Simulation summary

- MnSc2S4 [Fd-3m]: r2SCAN meta-GGA distance to the next valence band of its spin 0.00 eV
- tetragonal spinel Cu2GeO4: r2SCAN meta-GGA distance to the next valence band of its spin 0.00 eV
- triclinic WRb2CsCl8 [P-1, triclinic]: r2SCAN+U+rVV10 distance to the next valence band of its spin 0.00 eV
- monoclinic TcAg2Cl4F2 [C2/m, monoclinic]: r2SCAN+rVV10 distance to the next valence band of its spin 0.03 eV
- monoclinic Ti3LaO7 [P2_1/m, monoclinic]: r2SCAN+U distance to the next valence band of its spin 0.00 eV
- triclinic W2NiLi2O8 [P-1, triclinic]: r2SCAN+U distance to the next valence band of its spin 0.10 eV
- Co2V2O7 [C2/m]: r2SCAN+U distance to the next valence band of its spin 0.05 eV
- Pu(NO2)3 [R3m]: r2SCAN meta-GGA distance to the next valence band of its spin 0.15 eV
- CuMnTaO6 [P42nm]: r2SCAN+U distance to the next valence band of its spin 0.32 eV
- monoclinic Cr2Ag2SbS6 [C2/m, monoclinic]: r2SCAN meta-GGA distance to the next valence band of its spin 0.94 eV
- triclinic C6H12MnO14P2 [P-1, triclinic]: r2SCAN+U+rVV10 distance to the next valence band of its spin 0.38 eV, distance to the valence top of the other spin 1.09 eV
- tetragonal MnKP [P4/nmm, tetragonal]: r2SCAN+rVV10 distance to the next valence band of its spin 0.00 eV
- monoclinic UPb2Na3Se6 [C2/m, monoclinic]: r2SCAN+rVV10 distance to the next valence band of its spin 0.00 eV
- rhombohedral PuTh3Sr3N8 [R-3m, rhombohedral]: r2SCAN meta-GGA distance to the next valence band of its spin 0.59 eV
- HgInUCl6 [P-31c]: r2SCAN+rVV10 distance to the next valence band of its spin 0.00 eV
- K3La2CeSe6 [C2/m]: r2SCAN+rVV10 distance to the next valence band of its spin 1.56 eV, distance to the valence top of the other spin 1.53 eV
- triclinic PaCr2BeO6 [P1, triclinic]: r2SCAN+U distance to the next valence band of its spin 0.97 eV
- monoclinic TaCs2I4Cl2 [C2/m, monoclinic]: r2SCAN+rVV10 distance to the next valence band of its spin 1.19 eV
- trigonal MoNaTeO6 [P-31c, trigonal]: r2SCAN meta-GGA distance to the next valence band of its spin 0.00 eV
- orthorhombic VRb2Cl3F [Immm, orthorhombic]: r2SCAN+U+rVV10 distance to the next valence band of its spin 0.00 eV
- CsRb2HgF6 [P21/c]: r2SCAN meta-GGA distance to the next valence band of its spin 0.00 eV
- monoclinic PuPa2K3Se6 [C2/m, monoclinic]: r2SCAN+rVV10 distance to the next valence band of its spin 0.00 eV
- monoclinic MnZn4Te5 [Cm, monoclinic]: r2SCAN+rVV10 distance to the next valence band of its spin 0.01 eV
- orthorhombic AgSe2O5 [Pbcn, orthorhombic]: r2SCAN meta-GGA distance to the next valence band of its spin 0.00 eV